First-principles data

| Crystal | Symmetry | Functional | Result |
|---|---|---|---|
| Au2In2Bi | Cmc21 | r2SCAN | Bader partial charge averaged over Au sites -0.72 e; Bader partial charge averaged over In sites 0.55 e; Bader partial charge averaged over Bi sites 0.33 e |
| B2 NaCl | Pm-3m | r2SCAN | Bader partial charge averaged over Na sites 0.89 e; Bader partial charge averaged over Cl sites -0.89 e |
| LaNiRhGe2 | I-4m2 | r2SCAN | Bader partial charge averaged over La sites 1.56 e; Bader partial charge averaged over Ni sites -0.17 e; Bader partial charge averaged over Rh sites -0.74 e; Bader partial charge averaged over Ge sites -0.33 e |
| Nd(HF)(BF4)2F | P21/m | r2SCAN | Bader partial charge averaged over Nd sites 2.51 e; Bader partial charge averaged over B sites 2.53 e; Bader partial charge averaged over H sites 0.77 e; Bader partial charge averaged over F sites -0.83 e |